DFT results

[r2SCAN] B4 Ho1 Mn1 (Pbam): net magnetisation without the 4f contribution = 0.00 μB per formula unit
[r²SCAN+U] Ba1 Co1 Dy2 O5 (Pnma): net magnetisation without the 4f contribution = 0.00 μB per formula unit
[r2SCAN] ErTiSi (P4/nmm): net magnetisation without the 4f contribution = 0.48 μB per formula unit, magnetisation excluding the 4f contribution = 0.093 T, P(EF) in % without 4f magnetic moments = -29
[r2SCAN] Ba1 Mn1 Pr2 S5 (I4/mcm): net magnetisation without the 4f contribution = 0.00 μB per formula unit
[r2SCAN] Ba2 Cu3 Nd1 O6 (P4/mmm): net magnetisation without the 4f contribution = 0.00 μB per formula unit
[r2SCAN] Cu1 H4 O12 S2 Tb2 (P21/c): net magnetisation without the 4f contribution = 0.00 μB per formula unit
[r²SCAN+U] B4 Fe3 O12 Sm1 (R32): net magnetisation without the 4f contribution = 0.00 μB per formula unit
[r2SCAN] TbFe2Al10 (Cmcm): net magnetisation without the 4f contribution = 0.00 μB per formula unit
[r²SCAN+U] Ba4 Mn3 Nd1 O12 (R-3m): net magnetisation without the 4f contribution = 8.31 μB per formula unit, magnetisation excluding the 4f contribution = 0.34 T, P(EF) in % without 4f magnetic moments = 74